PET-MAD, harmonic (on a structure that the potential relaxed and DFT didn't) gives K2SiH6 (P-3m1) an upper-to-lower edge frequency ratio of the lowest phonon band gap (machine-learning potential, 1 if no gap) of 1.13, a zero-point energy from a machine-learned potential of 149.2 meV/atom, a MLIP vibrational entropy S_vib at 298 K of 118.8 J/(mol K) and a constant-volume heat capacity C_V at 298 K (MLIP, harmonic approximation) of 101.7 J/(mol K).

a learned potential, harmonic, on a structure that the potential relaxed and DFT didn't predicts that Ag2 Ca1 Ge2 (No. 139) (element: Ca) has an upper-to-lower edge frequency ratio of the lowest phonon band gap (machine-learning potential, 1 if no gap) of 1.34, a zero-point energy from a machine-learned potential of 24.3 meV/atom, a MLIP vibrational entropy S_vib at 298 K of 197.0 J/(mol K), a Ca-projected average phonon frequency ⟨ω⟩ (ML potential) of 144 cm^-1 and a one-dimensional root-mean-square displacement of calcium at 298 K (MLIP) of 0.107 Å.

a learned potential, harmonic, on a structure that the potential relaxed and DFT didn't gives Pb3 Se1 Zr5 (No. 193) an upper-to-lower edge frequency ratio of the lowest phonon band gap (machine-learning potential, 1 if no gap) of 1, a zero-point energy from a machine-learned potential of 25.9 meV/atom and a MLIP vibrational entropy S_vib at 298 K of 338.4 J/(mol K).

PET-MAD, harmonic, on a structure that the potential relaxed and DFT didn't gives C2 Hf3 Zn1 (No. 164) an upper-to-lower edge frequency ratio of the lowest phonon band gap (machine-learning potential, 1 if no gap) of 2.3, a zero-point energy from a machine-learned potential of 51.2 meV/atom and a MLIP vibrational entropy S_vib at 298 K of 165.0 J/(mol K).

PET-MAD, harmonic, on a structure that the potential relaxed and DFT didn't gives As4 Au3 La3 (No. 12) an upper-to-lower edge frequency ratio of the lowest phonon band gap (machine-learning potential, 1 if no gap) of 1.13, a zero-point energy from a machine-learned potential of 19.9 meV/atom and a MLIP vibrational entropy S_vib at 298 K of 444 J/(mol K).

a learned potential, harmonic, on a structure that the potential relaxed and DFT didn't predicts that Cd2 Cs1 Cu1 Se3 (No. 40) (element: Cs) has an upper-to-lower edge frequency ratio of the lowest phonon band gap (machine-learning potential, 1 if no gap) of 1, a zero-point energy from a machine-learned potential of 20.6 meV/atom, a MLIP vibrational entropy S_vib at 298 K of 322.7 J/(mol K), a Cs-projected average phonon frequency ⟨ω⟩ (ML potential) of 41 cm^-1 and a one-dimensional root-mean-square displacement of cesium at 298 K (MLIP) of 0.204 Å.

PET-MAD, harmonic (on a structure that the potential relaxed and DFT didn't) predicts that Ca1 H6 Ta2 (No. 139) (element: H) has an upper-to-lower edge frequency ratio of the lowest phonon band gap (machine-learning potential, 1 if no gap) of 4.12, a zero-point energy from a machine-learned potential of 162.8 meV/atom, a MLIP vibrational entropy S_vib at 298 K of 105.3 J/(mol K), a constant-volume heat capacity C_V at 298 K (MLIP, harmonic approximation) of 85.5 J/(mol K), a H-projected average phonon frequency ⟨ω⟩ (ML potential) of 1232 cm^-1 and a one-dimensional root-mean-square displacement of hydrogen at 298 K (MLIP) of 0.125 Å.

PET-MAD, harmonic (on a structure that the potential relaxed and DFT didn't) predicts that Ba1 In2 Mg3 (No. 191) (element: Ba) has an upper-to-lower edge frequency ratio of the lowest phonon band gap (machine-learning potential, 1 if no gap) of 1.11, a zero-point energy from a machine-learned potential of 23.4 meV/atom, a MLIP vibrational entropy S_vib at 298 K of 249.6 J/(mol K), a constant-volume heat capacity C_V at 298 K (MLIP, harmonic approximation) of 144.0 J/(mol K), a Ba-projected average phonon frequency ⟨ω⟩ (ML potential) of 75 cm^-1 and a one-dimensional root-mean-square displacement of barium at 298 K (MLIP) of 0.127 Å.